First-principles data

[r2SCAN] CrMoO4 (space group Cmmm): cell volume V = 249.1 Å³, number of formula units Z = 4
[r2SCAN] Al3Y12O5 (space group Ia-3d, no. 230): cell volume V = 3634 Å³, number of formula units Z = 8